Computed values

B2O3 [Pbca, no. 61], temperature: 300, bands: hse06, carriers: electrons, doping: 19 by strained cells' levels (r2SCAN, without spin-orbit coupling) => conduction-band deformation potential 7.7 eV
BiGeTe3 [P-31m] by strained cells' levels (r2SCAN, without spin-orbit coupling) => conduction-band deformation potential 3.9 eV
BiSiSe3 [R-3, no. 148], temperature: 600, bands: hse06, carriers: electrons, doping: 19 by strained cells' levels (r2SCAN, without spin-orbit coupling) => conduction-band deformation potential 4.6 eV
rhombohedral Lu6MoO12 [R-3], temperature: 900, bands: hse06, carriers: electrons, doping: 19 by strained cells' levels (r2SCAN, without spin-orbit coupling) => conduction-band deformation potential 1.1 eV